Simulation summary

Within DFT-r2SCAN, CsBeCrS3 in Cmcm is found to have an average electron effective mass of 1.00 m_e.
Within DFT-r2SCAN, K₁₄Ba₂O₉ in P3̄ is found to have an average electron effective mass of 0.47 m_e.
Within DFT-r2SCAN, SrMg2PAs in I4mm is found to have an average electron effective mass of 0.29 m_e.
Within DFT-r2SCAN, NaLiBaGeS₄ in I4̄ is found to have an average electron effective mass of 0.54 m_e.
BaHf(BO3)2 in R-3 was studied in DFT-r2SCAN, where its average electron effective mass equals 1.20 m_e.
AgAsN₂ in I4̄2d was studied in DFT-PBEsol (remark: doubtful: the gap is so narrow that the bands may be inverted), where its average electron effective mass equals 0.15 m_e.
RbKS₅ in Cm (lattice parameters set to RbKSe₅ values) was studied in DFT-r2SCAN, where its average electron effective mass equals 1.27 m_e.
Within r2SCAN+rVV10, Cd₂Mg₆S₅Te₃ in P3m1 ((0001) plane strained biaxially by +1%) is found to have an average electron effective mass of 0.28 m_e.
BaS in Pm-3m (at 3 GPa) was studied in DFT-r2SCAN, where its average electron effective mass equals 0.37 m_e.
Within DFT-r2SCAN, scheelite-type BaWO4 in I41/a (remark: doubtful) is found to have an average electron effective mass of 1.72 m_e.
Within DFT-r2SCAN, NdMoO₄Br in P1̄ is found to have an average electron effective mass of 1.40 m_e.
Within DFT-r2SCAN, cubic Sc2O3 in Ia-3 is found to have an average electron effective mass of 1.20 m_e.
Within PBEsol+D3(BJ), C₁₂H₉NOS₂ in P2₁/c (remark: doubtful) is found to have an average electron effective mass of 4.16 m_e.
Within DFT (LDA), C₄H₁₀F₄SiS₂ in P2₁/c (lattice parameters set to C₄H₁₀F₄GeS₂ values) is found to have an average electron effective mass of 1.32 m_e.
Y₂Se₃ in C2/c was studied in DFT-r2SCAN (remark: doubtful), where its average electron effective mass equals 0.40 m_e.
Within DFT-HSE06, BaNiZnBr₆ in P312 (remark: doubtful) is found to have an average electron effective mass of 3.45 m_e.
ordered Cs₀.₇₅Na₀.₂₅Si in Cmcm was studied in DFT-r2SCAN, where its average electron effective mass equals 0.46 m_e.
Zn2CdO3 in Cmc21 was studied in LAK, where its average electron effective mass equals 0.16 m_e.
cubic CsPbCl₃ ((001) plane strained biaxially by -2%) was studied in SCAN, where its average electron effective mass equals 0.27 m_e.
NiPu2O8 in C2/m was studied in DFT-r2SCAN, where its average electron effective mass equals 2.00 m_e.
PbTiO₃ in C2/m was studied in r2SCAN+rVV10, where its average electron effective mass equals 0.66 m_e.
C14H10N6 in P-1 was studied in r2SCAN+rVV10, where its average electron effective mass equals 14.00 m_e.
CsKLaBiSe₄ in P2/m was studied in DFT-HSE06 (remark: doubtful), where its average electron effective mass equals 0.31 m_e.
InAlSe₃ in P6₁ was studied in r2SCAN+rVV10, where its average electron effective mass equals 0.63 m_e.
Ca2MnBr6 in C2/m was studied in r2SCAN+U+rVV10, where its average electron effective mass equals 2.00 m_e.
Within SCAN+rVV10, SnZnS₂ in P6₃mc is found to have an average electron effective mass of 0.36 m_e.
Within r2SCAN+rVV10, Cs₆SrBr₈ in R3̄ is found to have an average electron effective mass of 0.42 m_e.
LiSc2BiO6 in R3 was studied in DFT-r2SCAN, where its average electron effective mass equals 0.79 m_e.
ZnSnHg₄S₂Se₄ in Cm was studied in DFT-r2SCAN, where its average electron effective mass equals 0.30 m_e.
Sr₃Co₂WO₉ in C2/m was studied in r2SCAN+U, where its average electron effective mass equals 2.80 m_e.
Within HISS, Ba₄CuAuO₄Cl₂ in C2/m is found to have an average electron effective mass of 0.78 m_e.
AuGeP in R3m was studied in DFT (LDA), where its average electron effective mass equals 0.15 m_e.